Tl2PuBr2Cl4 (space group C2/m) by HSE -> calculated Eg (direct) 2.25 eV
Li9In2N5 (space group P-1, No. 2) by r2SCANh -> calculated Eg (direct) 2.32 eV, D_calc 3.71 g/cm3, energy above the lowest-energy combination of other phases 54 meV atom⁻¹
Ruddlesden-Popper Sr3Fe2O6 by r2SCAN+U -> calculated Eg (direct) 2.47 eV
RuO2 (space group Pbcn, No. 60) by HSE -> calculated Eg (direct) 0.90 eV
Ca2ZnTeS2 (space group Cmc21) by HSE -> calculated Eg (direct) 3.50 eV, calculated electronic band gap Eg with SOC included 3.29 eV, D_calc 3.07 g/cm3, energy above the lowest-energy combination of other phases 227 meV atom⁻¹
K3Na2InBr6 (space group C2/m, No. 12) by HSE -> calculated Eg (direct) 3.82 eV, calculated electronic band gap Eg with SOC included 3.78 eV
ZnAlBS4 (space group I-4) by HSE -> calculated Eg (direct) 4.09 eV
cubic antiperovskite Ca3AsN by r2SCAN+rVV10 -> calculated Eg (direct) 1.04 eV
RbNbOBr2Cl2 (space group C2) by r2SCAN+rVV10 -> calculated Eg (direct) 2.37 eV
CsBaSb (space group P4/nmm, No. 129) by HSE -> calculated Eg (direct) 1.68 eV, calculated electronic band gap Eg with SOC included 1.55 eV, calculated minimum direct band gap with spin-orbit coupling 1.55 eV
Ba2MgSe3 (space group Pnma, No. 62) by HSE -> calculated Eg (direct) 2.85 eV, calculated electronic band gap Eg with SOC included 2.73 eV, calculated minimum direct band gap with spin-orbit coupling 2.73 eV
RbCu2Br2Cl (space group Cmcm, No. 63) by HSE -> calculated Eg (direct) 3.48 eV, calculated electronic band gap Eg with SOC included 3.47 eV
Cs6Cr7Te10 (space group Amm2) by HSE -> calculated Eg (direct) 1.80 eV
YAgW2O8 (space group C2/m, No. 12) by HSE -> calculated Eg (direct) 4.53 eV, calculated electronic band gap Eg with SOC included 4.44 eV, calculated minimum direct band gap with spin-orbit coupling 4.46 eV
Cd3BeTe4 (space group P-43m) by HSE06+D3 -> calculated Eg (direct) 2.26 eV, calculated electronic band gap Eg with SOC included 1.96 eV, D_calc 5.93 g/cm3, energy above the lowest-energy combination of other phases 33 meV atom⁻¹
Gd2Ta2O7Cl2 (space group C2/m) by r²SCAN -> calculated Eg (direct) 3.73 eV, calculated electronic band gap Eg with SOC included 3.64 eV
Y4(Te4O10)(SO4)4 (space group P-1, No. 2) by HSE -> calculated Eg (direct) 5.13 eV, calculated electronic band gap Eg with SOC included 5.10 eV, calculated minimum direct band gap with spin-orbit coupling 5.10 eV
KMn2O4 (space group P-1) by HSE -> calculated Eg (direct) 2.22 eV
SnGeO3 (space group R-3, No. 148) by r2SCAN+rVV10 -> calculated Eg (direct) 3.29 eV, calculated electronic band gap Eg with SOC included 2.23 eV
defect chalcopyrite CdIn2Se4 (space group I-4, No. 82) by HSE -> calculated Eg (direct) 1.85 eV [lab value: smallest direct gap = 1.49 eV (β, absorption edge)]
RuP3 (space group P-1, No. 2) by HSE -> calculated Eg (direct) 2.09 eV, calculated electronic band gap Eg with SOC included 1.92 eV
C17H10ClF4N3 (space group P-1) by HSE -> calculated Eg (direct) 3.88 eV, calculated electronic band gap Eg with SOC included 3.86 eV
monoclinic As2Se3 (space group P21/c, No. 14) by HSE -> calculated Eg (direct) 2.25 eV [lab value: As2Se3 (phase not stated): smallest direct gap = 2.2 eV (single crystal, optical absorption and photoconduction)]
Bi2MnS4 (space group Fd-3m) by HSE -> calculated Eg (direct) 2.63 eV, calculated electronic band gap Eg with SOC included 1.84 eV